At the LDA level, a neutral titanium-site vacancy (V(Ti)) (next to 6 Al and 6 Ti) in Ti2CuAl3 (space group P3m1) (supercell of 24 atoms) shows a density of states within about 0.4 eV of the Fermi level of 0.735 states/eV per atom.